DFT results

We ran r2SCAN+rVV10 on PaPbTl₂Cl₈ (Pmmm) and found that its spacing between the uppermost valence band and the next one of like spin is 1.41 eV.
We ran r2SCAN+rVV10 on NpCs₂Br₄Cl₂ (C2/m) and found that its spacing between the uppermost valence band and the next one of like spin is 0.00 eV.
We ran r2SCAN+U on NiHgAgF₆ (C2/c) and found that its spacing between the uppermost valence band and the next one of like spin is 0.01 eV.
When Fe₂BaSe₃ (Pm) is calculated with r2SCAN+rVV10, the spacing between the uppermost valence band and the next one of like spin is 0.10 eV.